r2SCAN meta-GGA predicts that orthorhombic Ti₅Ta₅Si₆ (Amm2) has a worst-axis resistivity scaling figure of merit ρ_0 × λ of 31.9 ×10⁻¹⁶ Ω m².
r2SCAN meta-GGA predicts that orthorhombic Mg₆Ni₂Ag (Immm) has a worst-axis resistivity scaling figure of merit ρ_0 × λ of 16.7 ×10⁻¹⁶ Ω m².
r2SCAN meta-GGA predicts that TiRh5P (P4/mmm) has a worst-axis resistivity scaling figure of merit ρ_0 × λ of 12.2 ×10⁻¹⁶ Ω m².
r2SCAN meta-GGA predicts that MnFe2Ni (I4/mmm) has a worst-axis resistivity scaling figure of merit ρ_0 × λ of 11.6 ×10⁻¹⁶ Ω m² and a spin polarization of the current of -3 %.